Calculated properties

Q: What does r2SCAN+rVV10 give for α-Ta(110) deposited on cubic barium stannate (110) (remark: this method failed a lab check: work of separation)?
A: The work per unit area to separate the interface into two free surfaces is 3.52 J/m².

Q: What does r2SCAN+rVV10 give for Fm-3m BaF2(111) on P63mc CdS(11-20)?
A: The work per unit area to separate the interface into two free surfaces is 0.377 J/m², the shortest nearest-neighbour distance across the interface is 2.21 Å and the interfacial dipole energy is -0.843 eV.

Task: estimate the r2SCAN+rVV10 result for cubic iridium(111) deposited on rhombohedral SrSn2As2(0001).
Answer: work per unit area to separate the interface into two free surfaces 2.17 J/m², shortest nearest-neighbour distance across the interface 2.55 Å and Φ(Ir) − Φ(SrSn2As2) 1.80 eV

Task: estimate the r2SCAN+rVV10 result for vacancy-ordered double perovskite cesium zirconium chloride (100) deposited on tetragonal Zr3GeO8(001).
Answer: work per unit area to separate the interface into two free surfaces 0.25 J/m², shortest nearest-neighbour distance across the interface 3.10 Å and interfacial dipole energy -1.32 eV

Task: estimate the r2SCAN+rVV10 result for hexagonal molybdenum mononitride (10-10) deposited on orthorhombic silicon diselenide (110) (remark: this method failed a lab check: work of separation).
Answer: work per unit area to separate the interface into two free surfaces 0.637 J/m²

Task: estimate the r2SCAN+rVV10 result for P63/mmc C(0001) on P6/mmm CoSn(0001).
Answer: work per unit area to separate the interface into two free surfaces 0.484 J/m², shortest nearest-neighbour distance across the interface 2.05 Å and Φ(C) − Φ(CoSn) -0.221 eV

Task: estimate the r2SCAN+rVV10 result for Fm-3m SnTe(110) on F-43m ZnS(110).
Answer: work per unit area to separate the interface into two free surfaces 0.296 J/m², shortest nearest-neighbour distance across the interface 2.75 Å and interfacial dipole energy -0.439 eV

Task: estimate the r2SCAN+rVV10 result for Fm-3m Al(111) on Pm-3m ScAl3(111).
Answer: work per unit area to separate the interface into two free surfaces 1.99 J/m², shortest nearest-neighbour distance across the interface 2.65 Å and Φ(Al) − Φ(ScAl3) -0.332 eV